Simulation summary

Formula	Symmetry	Case	Method	Remark	Unpaired electrons outside 4f shells (charge +1)	Unpaired electrons outside 4f shells (charge 0)
MgTeO4	P2/c, no. 13	Sm substituting for Mg	r2SCAN with HSE06 band edges	further charges may be stable	0.00	1
rhombohedral tetraaluminium tricarbide	R-3m	Pr at the Al position, 6c (0, 0, 0.29)	r2SCAN with HSE06 band edges	-	1	0.00